First-principles data

1. BOF [Pca21]: r²SCAN+D4 barrier to sliding 3.41 meV/Å², barrier to sliding, at the harder gap if there are two 3.41 meV/Å²
2. Al2SeS [R3m]: rev-vdW-DF2 barrier to sliding 1.15 meV/Å², barrier to sliding, at the harder gap if there are two 1.15 meV/Å²
3. La2GeI2 [R-3m]: optB86b-vdW barrier to sliding 1.37 meV/Å²
4. Mg2SCl2 [R-3m]: optB86b-vdW barrier to sliding 0.99 meV/Å²
5. Lu2CBr2 [R-3m]: r²SCAN+rVV10 barrier to sliding 1.06 meV/Å²
6. Y2CI2 [R-3m]: r²SCAN+rVV10 barrier to sliding 1.04 meV/Å²
7. ThOBr2 [R3m]: r²SCAN+rVV10 barrier to sliding 1.05 meV/Å²